DFT results

Crystal, Symmetry, Theory, Result
tetragonal ScZn2Al2, "I4/mmm, No. 139", DFT (r2SCAN), "ε″ (interband, 0.5 eV) 29; ε″ (interband, 0.75 eV) 26; ε″ (interband, 1 eV) 34; ε″ (interband, 1.25 eV) 33; ε″ (interband, 1.5 eV) 33; ε″ (interband, 2 eV) 26"
hexagonal LaPtSb, "P63mc, No. 186", r²SCAN+rVV10, "ε″ (interband, 3 eV) 13; ε″ (interband, 5 eV) 8.0"
monoclinic Zr2Pd4Cu3, "C2/m, No. 12", DFT (r2SCAN), "ε″ (interband, 3 eV) 17; ε″ (interband, 5 eV) 11"
hexagonal Y3AuGa3Ge2, "P-62m, No. 189", DFT (r2SCAN), "ε″ (interband, 0.5 eV) 69; ε″ (interband, 0.75 eV) 41; ε″ (interband, 1 eV) 29; ε″ (interband, 1.25 eV) 29; ε″ (interband, 1.5 eV) 25; ε″ (interband, 2 eV) 22"
La2Pd3Al2, Cmcm, DFT (r2SCAN), "ε″ (interband, 3 eV) 14; ε″ (interband, 5 eV) 7.1"
orthorhombic TiSn, "Pnma, No. 62", DFT (r2SCAN), "ε″ (interband, 0.5 eV) 72; ε″ (interband, 0.75 eV) 42; ε″ (interband, 1 eV) 30; ε″ (interband, 1.25 eV) 27; ε″ (interband, 1.5 eV) 24; ε″ (interband, 2 eV) 14"
monoclinic WRh2Pt4, "C2/m, No. 12", DFT (r2SCAN), "ε″ (interband, 3 eV) 21; ε″ (interband, 5 eV) 6.5"
Pd2AgAu3In3, P-62m, DFT (r2SCAN), "ε″ (interband, 0.5 eV) 97; ε″ (interband, 0.75 eV) 77; ε″ (interband, 1 eV) 44; ε″ (interband, 1.25 eV) 20; ε″ (interband, 1.5 eV) 13; ε″ (interband, 2 eV) 7.8"
Y2CuAu, P21/m, DFT (r2SCAN), "ε″ (interband, 3 eV) 5.9; ε″ (interband, 5 eV) 4.1"
tetragonal CoNiZnAl, "P4mm, No. 99", DFT (r2SCAN), "ε″ (interband, 0.5 eV) 44; ε″ (interband, 0.75 eV) 29; ε″ (interband, 1 eV) 34; ε″ (interband, 1.25 eV) 30; ε″ (interband, 1.5 eV) 26; ε″ (interband, 2 eV) 16"
orthorhombic DyPdSn, "Pnma, No. 62", DFT (r2SCAN), "ε″ (interband, 3 eV) 10; ε″ (interband, 5 eV) 8.6"
orthorhombic W2MoCoB3, "Cmcm, No. 63", DFT (r2SCAN), "ε″ (interband, 0.5 eV) 86; ε″ (interband, 0.75 eV) 59; ε″ (interband, 1 eV) 49; ε″ (interband, 1.25 eV) 37; ε″ (interband, 1.5 eV) 34; ε″ (interband, 2 eV) 28"
Ni5Zn2Ga, I4/mmm, DFT (r2SCAN), "ε″ (interband, 0.5 eV) 67; ε″ (interband, 0.75 eV) 51; ε″ (interband, 1 eV) 55; ε″ (interband, 1.25 eV) 45; ε″ (interband, 1.5 eV) 28; ε″ (interband, 2 eV) 15"
hexagonal CaLaIn, "P63/mmc, No. 194", DFT (r2SCAN), "ε″ (interband, 3 eV) 8.3; ε″ (interband, 5 eV) 4.6"
orthorhombic BaRh2Zn3, "Cmcm, No. 63", DFT (r2SCAN), "ε″ (interband, 0.5 eV) 60; ε″ (interband, 0.75 eV) 47; ε″ (interband, 1 eV) 44; ε″ (interband, 1.25 eV) 31; ε″ (interband, 1.5 eV) 27; ε″ (interband, 2 eV) 16"
hexagonal Hf2ZrZn6, "P6/mmm, No. 191", DFT (r2SCAN), "ε″ (interband, 0.5 eV) 17; ε″ (interband, 0.75 eV) 14; ε″ (interband, 1 eV) 22; ε″ (interband, 1.25 eV) 21; ε″ (interband, 1.5 eV) 21; ε″ (interband, 2 eV) 14"
trigonal Y3ZnGa2, "P-3m1, No. 164", DFT (r2SCAN), "ε″ (interband, 3 eV) 15; ε″ (interband, 5 eV) 5.8"
orthorhombic CuAgZn, "Imm2, No. 44", DFT (r2SCAN), "ε″ (interband, 0.5 eV) 14; ε″ (interband, 0.75 eV) 16; ε″ (interband, 1 eV) 31; ε″ (interband, 1.25 eV) 16; ε″ (interband, 1.5 eV) 6.6; ε″ (interband, 2 eV) 2.0"
orthorhombic VWCr, "Cmcm, No. 63", DFT (r2SCAN), "ε″ (interband, 3 eV) 22; ε″ (interband, 5 eV) 18"
Sc2Ir3Si5, Ibam, DFT (r2SCAN), "ε″ (interband, 0.5 eV) 72; ε″ (interband, 0.75 eV) 38; ε″ (interband, 1 eV) 24; ε″ (interband, 1.25 eV) 18; ε″ (interband, 1.5 eV) 16; ε″ (interband, 2 eV) 15"
trigonal Zr3Pd4In2, "P-3m1, No. 164", DFT (r2SCAN), "ε″ (interband, 3 eV) 14; ε″ (interband, 5 eV) 9.7"
tetragonal Mg3HfPt12, "P4/mmm, No. 123", DFT (r2SCAN), "ε″ (interband, 3 eV) 15; ε″ (interband, 5 eV) 6.9"
tetragonal SrCu2As2, "P4/nmm, No. 129", DFT (r2SCAN), "ε″ (interband, 3 eV) 12; ε″ (interband, 5 eV) 8.1"
L12 CrPt3, "Pm-3m, No. 221", DFT (r2SCAN), "ε″ (interband, 3 eV) 17; ε″ (interband, 5 eV) 6.4"